First-principles data

1. ordered Ba₀.₅Sr₀.₅Al₂ (F4̄3m): r2SCAN ρ(300 K) 27.6 μΩ·cm
2. MoPt₃ (Pmmn): r2SCAN magnetic moment per atom 0.00 Bohr magnetons per atom
3. yavapaiite-type BaGe(PO₄)₂ (C2/m), oxygen monovacancy (V_O), site 4i at 0.32 0 0.88, in the growth that favours it most: r2SCAN with HSE06 band edges (remark: further charges may be stable) defect formation energy at the valence band maximum (q = +2) -3.70 eV, defect formation energy at the valence band maximum (q = +1) -0.66 eV, defect formation energy at the valence band maximum (q = 0) 1.70 eV
4. La2Hf2O7 (P21): HSE06 high-frequency dielectric constant 4.07, refractive index 2.02, birefringence magnitude 0.055, normal-incidence reflectance below the band gap 0.114, high-frequency polarizability α∞ 18.9 Å³ per formula unit
5. CaLaPd4Si4 (P4/mmm): r2SCAN mean Bader basin volume V_Bader of Ca 13.2 Å3, mean Bader basin volume V_Bader of La 20.5 Å3, mean Bader basin volume V_Bader of Pd 19.7 Å3, mean Bader basin volume V_Bader of Si 16.5 Å3
6. Cu₂₉MgO₂₄(AsO₄)₄ (P1̄): r2SCAN ΔHf -0.92 eV/atom
7. ordered In₀.₆Al₀.₄P (I4̄m2): PBEsol lowest zone-center optical phonon frequency (negative if imaginary) 55.57 cm-1
8. cubic perovskite AgZnF₃, conduction-band electrons: HSE06 with spin–orbit coupling S (600 K, doping 1e+18 cm⁻³) -482 μV/K, S (600 K, doping 1e+19 cm⁻³) -287 μV/K, S (600 K, doping 1e+20 cm⁻³) -115 μV/K
9. HfZr₂TiS₈ (P2), 2D form, 2 layers: PET-MAD-S 1.6+D3(BJ) (machine-learned potential) cleavage energy 0.39 J m⁻²
10. silver indium tungstate (P2/c): HSE06 ΔHf -1.79 eV/atom
11. P63/mmc Zr2InN(0001) on Fm-3m PbS(111): r2SCAN+rVV10 with HSE06 band edges (remark: this method failed a lab check: a barrier's change between two metals on one substrate) barrier height ΦBp 0.39 eV
12. BaCaAu3 (Cmcm), (010) surface, ending in Ca over Au: r2SCAN mean tensile surface stress (τ11 + τ22)/2 0.7 N/m